| Formula | Symmetry | Method | Result |
|---|---|---|---|
| Rb2SrBeH6 | Cmc2_1 | DFT-r2SCAN | conventional cell volume 732.8 Å³; number of formula units Z 4 |
| Heusler ScPd2Sn | Fm-3m | rev-vdW-DF2 | conventional cell volume 286.9 Å³; number of formula units Z 4 |
| Ba3TaSn2O9 | P4/mmm | SevenNet-0 (machine-learned potential) | conventional cell volume (15 atoms) 222.4 Å³; volume per atom 14.82 Å³ |
| VZnHgGa | Pmmm | PET-OMat-S (machine-learned potential) | conventional cell volume (Z = 1) 65.00 Å³ |
| Ba4In2Te5Se3 | P1 | DFT-r2SCAN | conventional cell volume 507.2 Å³; number of formula units Z 1 |
| ScCu2InO4 | C2/m | MACE-MPA-0 (machine-learned potential) | conventional cell volume 220.0 Å³; number of atoms in the cell 16 |
| Cu2NF | P-4m2 | PET-MAD-S 1.6 (machine-learned potential) | conventional cell volume (Z = 1) 45.91 Å³ |
| ZrPtZnIn | Imm2 | DFT-HSE06 | conventional cell volume 143.3 Å³; number of atoms in the cell 8 |
| GeSi6C7 | R3m | DFT-PBEsol | conventional cell volume (hexagonal axes) 443.7 Å³; number of atoms in the cell 42 |
| IrRh2Co3 | Cm | PET-OMat-S (machine-learned potential) | conventional cell volume 152.4 Å³; number of formula units Z 2 |
| hematite (diiron trioxide) | - | rVV10 | conventional cell volume (hexagonal axes, 30 atoms) 303.9 Å³; volume per atom 10.13 Å³ |
| GaF3 | R-3c | PET-OMAD-S (machine-learned potential) | conventional cell volume (hexagonal axes, Z = 6) 284.2 Å³ |
| HgZnSSe | P3m1 | DFT-PBE | conventional cell volume 302.4 Å³; number of formula units Z 3; volume per atom 25.20 Å³ |
| CoCu3 | C2/m | DFT-PBEsol | conventional cell volume 88.58 Å³; number of formula units Z 2 |
| Cs5CuAs2 | R-3m | r2SCAN+D3(BJ)-ATM | conventional cell volume (hexagonal axes) 917.3 Å³; number of atoms in the cell 24 |
| TiTaAu | P4/nmm | DFT-r2SCAN | conventional cell volume (6 atoms) 103.4 Å³ |
| Li3EuPt3Ni5 | R3m | PBE+U | conventional cell volume (hexagonal axes) 552.6 Å³; number of atoms in the cell 36 |
| strontium aluminum tantalate (Sr2AlTaO6) | P4/mmm | DFT-PBEsol | conventional cell volume 120.1 Å³; number of formula units Z 1; volume per atom 12.01 Å³ |
| CdSnAsSb | R3m | BLYP | conventional cell volume (hexagonal axes) 418.6 Å³; number of formula units Z 3 |
| Lu2Au2In | P4/mbm | DFT-PBEsol | conventional cell volume (10 atoms) 216.4 Å³ |
| L12 Ag3Au | - | PET-OMAD-S (machine-learned potential) | conventional cell volume (Z = 1) 66.59 Å³ |
| PtNi3Si4 | Pmc2_1 | DFT-PBE | conventional cell volume 208.6 Å³; number of formula units Z 2 |
| Cu2SnS2Te | Imm2 | optB88-vdW | conventional cell volume 284.7 Å³; number of formula units Z 2 |
| MgInSi | P2_1/c | DFT-r2SCAN | conventional cell volume (72 atoms) 1588 Å³; volume per atom 22.05 Å³ |
| YMnIrGe2 | F222 | DFT-PBEsol | conventional cell volume (20 atoms) 336.4 Å³; volume per atom 16.82 Å³ |
| In3PSb2 | P3m1 | DFT-PBE | conventional cell volume (Z = 1) 200.8 Å³ |
| TiAgCu | I4mm | DFT-r2SCAN | conventional cell volume 90.34 Å³; number of atoms in the cell 6; volume per atom 15.06 Å³ |
| WC-type molybdenum monocarbide | - | DFT (LDA) | conventional cell volume (Z = 1) 20.14 Å³ |
| Cd2GeTe4 | P-42m | r2SCAN+rVV10 | conventional cell volume (7 atoms) 237.1 Å³; volume per atom 33.87 Å³ |
| CoNiSi4 | R-3m | DFT-r2SCAN | conventional cell volume (hexagonal axes) 227.5 Å³; number of formula units Z 3; volume per atom 12.64 Å³ |
| silicon dibromide dichloride (SiBr2Cl2) | P2_1/c | rev-vdW-DF2 | conventional cell volume (Z = 4) 614.2 Å³ |
| In5Al2P2As5 | R3m | GFN1-xTB (tight binding) | conventional cell volume (hexagonal axes) 1066 Å³; number of atoms in the cell 42 |